NbTiBa₂O₆ (Fm-3m, No. 225), at a pressure of 6 GPa by PBEsol → atomic volume 12.6 Å3/atom
La2Ni3Rh (R-3m) by r2SCAN → La 5d PDOS per atom integrated over occupied states 2.5, centroid of the occupied La 5d PDOS (E_F = 0) -2.80 eV, La 4f PDOS per atom integrated over occupied states 0.3, centroid of the occupied La 4f PDOS (E_F = 0) -1.96 eV, Ni 3d PDOS per atom integrated over occupied states 8.8, centroid of the occupied Ni 3d PDOS (E_F = 0) -1.81 eV
RbBa2SbO5 (Immm) by r2SCAN → energy above hull (E_hull) 0.0 meV/atom, cohesion energy 4.72 eV/atom, density 5.82 g/cm3, formation energy per atom including spin-orbit coupling -2.317 eV/atom
Mg₈Sc₂Y (C2/m, No. 12) by r2SCAN → Y 4d PDOS per atom integrated over occupied states 3.0, centroid of the occupied Y 4d PDOS (E_F = 0) -1.29 eV, Sc 3d PDOS per atom integrated over occupied states 2.1, centroid of the occupied Sc 3d PDOS (E_F = 0) -1.01 eV